Computed values

Task: estimate the PBEsol+DMFT result for NiCuAg3 in Cm.
Answer: electronic specific-heat coefficient γ 8.855 mJ/(mol K²)